First-principles data

compound & space group & method & result \\
\hline
Zr2TiNi & P4mm & r2SCAN & unit cell volume (4 atoms) 72.32 Å³ \\
rock-salt CdS & Fm-3m & SCAN & unit cell volume 161.1 Å³; number of atoms in the cell 8 \\
Sc4InN5 & I4/mmm & PBEsol & unit cell volume 229.8 Å³; number of atoms in the cell 20 \\
Si2GeO6 & C222 & PBE & unit cell volume (18 atoms) 268.1 Å³ \\
Li6Nb5SbF36 & P3 & r2SCAN+rVV10 & unit cell volume 558.7 Å³; number of formula units Z 1 \\
K2Rh2SeS3 & Cm & PET-OMAD-S+D3(BJ) (machine-learned potential) & unit cell volume 313.7 Å³; number of formula units Z 2 \\
TiMoCu2Ge4 & P4mm & r2SCAN & unit cell volume (8 atoms) 116.8 Å³; volume per atom 14.60 Å³ \\
Sr4CaSi2 & C2/m & r2SCAN & unit cell volume (Z = 20) 4962 Å³ \\
MgPbHgSnTe4 & P2/m & PET-MAD-S 1.6 (machine-learned potential) & unit cell volume (Z = 1) 245.7 Å³; volume per atom 30.72 Å³ \\
CoAlSi & P4/nmm & HSE06 & unit cell volume 77.19 Å³; number of formula units Z 2 \\
copper cadmium tin selenide & Aem2 & PET-OMAD-S (machine-learned potential) & unit cell volume (32 atoms) 772.7 Å³; volume per atom 24.15 Å³ \\
Mn3NP & Cmcm & MACE-MPA-0 (machine-learned potential) & unit cell volume (20 atoms) 205.6 Å³ \\